Calculated properties

| formula | symmetry | method | lowest zone-center optical phonon frequency (negative if imaginary) [cm⁻¹] | linear CTE α$_{avg}$ (300 K) [×10⁻⁶ K⁻¹] | thermodynamic Grüneisen parameter γ$_{th}$ at 300 K | heat capacity C$_{p}$ at 300 K [J/(mol K)] | third-law entropy at 298.15 K [J/(mol K)] |
|---|---|---|---|---|---|---|---|
| ordered Ga$_{0.4}$Al$_{0.6}$As | Imm2, orthorhombic | r2SCAN | 70.84 | 4.753 | 0.655 | 44.98 | 58.10 |